With DFT (LDA), we obtain for Nb3VO8 [Cmmm] (remark: doubtful) a volume of the unit cell of 264.5 Å³, a number of atoms in the cell of 24 and a volume per atom of 11.02 Å³. With DFT (r2SCAN), we obtain for CsKBe2Br6 [Cm] a volume of the unit cell of 647.4 Å³ and a number of formula units Z of 2. Calculations on TaMo [Pm-3m] with EAM (force field) yield a volume of the unit cell of 33.45 Å³, a number of formula units Z of 1 and a volume per atom of 16.72 Å³. With DFT (r2SCAN), we obtain for TaNbMoMn [F-43m] a volume of the unit cell of 249.3 Å³ and a number of atoms in the cell of 16. Calculations on Rb3OI [Pm-3m] with N12 yield a volume of the unit cell (5 atoms) of 175.1 Å³ and a volume per atom of 35.02 Å³. With r2SCAN+rVV10, we obtain for RbTaTe3 [P6_3/mmc] a volume of the unit cell (Z = 2) of 341.3 Å³. Calculations on HfGeO4 [P-42_1m] with DFT (PBE) yield a volume of the unit cell of 134.7 Å³ and a number of atoms in the cell of 12. With DFT (LDA), we obtain for Na2TlNbO4 [I-42m] a volume of the unit cell of 248.5 Å³ and a number of atoms in the cell of 16. With r2SCAN+D4, we obtain for (CH4)(S8) [P4/n] a volume of the unit cell of 500.5 Å³ and a number of atoms in the cell of 26. Calculations on Al3RhO6 [R3] with r2SCAN+rVV10 yield a volume of the unit cell (hexagonal axes) of 269.7 Å³, a number of formula units Z of 3 and a volume per atom of 8.990 Å³. With r2SCAN+rVV10, we obtain for Cd5Al4S11 [C2] a volume of the unit cell (40 atoms) of 921.6 Å³ and a volume per atom of 23.04 Å³. With DFT (LDA), we obtain for Pt [Fm-3m] a volume of the unit cell of 58.85 Å³ and a number of atoms in the cell of 4. With DFT (LDA), we obtain for WTe3 [Cmcm] a volume of the unit cell (Z = 4) of 387.0 Å³. Calculations on Li4Ni3Sn3Sb2O16 [Cm] with r2SCAN+U yield a volume of the unit cell (56 atoms) of 614.9 Å³. Calculations on Sc3Se2O2 [C2/m] with SevenNet-l3i5 (machine-learned potential) yield a volume of the unit cell (Z = 2) of 234.1 Å³. Calculations on AgSn2 [Fm-3m] with DFT (r2SCAN) yield a volume of the unit cell of 305.7 Å³, a number of formula units Z of 4 and a volume per atom of 25.47 Å³. With DFT (PBEsol), we obtain for TaNiB [Cmcm] a volume of the unit cell of 130.5 Å³ and a number of atoms in the cell of 12. With r2SCAN-L, we obtain for RbMoSeO6 [P312] a volume of the unit cell of 142.9 Å³ and a number of atoms in the cell of 9. Calculations on PtNiCu6 [C2/m] with DFT (r2SCAN) yield a volume of the unit cell of 189.7 Å³ and a number of formula units Z of 2. Calculations on K2TaO2(PO4) [Pnma] with r2SCAN+rVV10 yield a volume of the unit cell of 600.0 Å³ and a number of atoms in the cell of 40. With DFT (r2SCAN), we obtain for LiHgPb2 [P4/mmm] a volume of the unit cell of 101.4 Å³, a number of atoms in the cell of 4 and a volume per atom of 25.35 Å³. Calculations on HfZrNbN3 [P63mc] with DFT (LDA) yield a volume of the unit cell (Z = 2) of 131.7 Å³. Calculations on CuZrSbO5 [P2_1/c] with r2SCAN+rVV10 yield a volume of the unit cell of 369.6 Å³, a number of formula units Z of 4 and a volume per atom of 11.55 Å³. Calculations on Ge2W3O13 [P1] with DFT (r2SCAN) yield a volume of the unit cell (18 atoms) of 267.8 Å³. With DFT (r2SCAN), we obtain for Na5AgP2 [Pmn2_1] a volume of the unit cell of 364.5 Å³ and a number of formula units Z of 2. With DFT (r2SCAN), we obtain for Pb2Fe(CN)6 [P-3] a volume of the unit cell (15 atoms) of 243.6 Å³. With r2SCAN+rVV10, we obtain for HfTe2 [R-3m] a volume of the unit cell (hexagonal axes) of 285.9 Å³ and a number of formula units Z of 3. Calculations on ordered Ba0.8Sr0.2 [R-3m] with DFT (r2SCAN) yield a volume of the unit cell (hexagonal axes) of 981.9 Å³, a number of atoms in the cell of 15 and a volume per atom of 65.46 Å³. Calculations on Zn3SSe2 [I-4m2] with DFT (r2SCAN) yield a volume of the unit cell (Z = 2) of 259.4 Å³. With optB88-vdW, we obtain for SnCN2 [P6_3/mmc] a volume of the unit cell of 136.8 Å³ and a number of formula units Z of 2. Calculations on RhTe2 [C2/m] with vdW-DF-cx yield a volume of the unit cell of 423.5 Å³, a number of atoms in the cell of 18 and a volume per atom of 23.53 Å³. Calculations on KCu3S2 [C2/m] with optB86b-vdW yield a volume of the unit cell of 422.2 Å³ and a number of atoms in the cell of 24.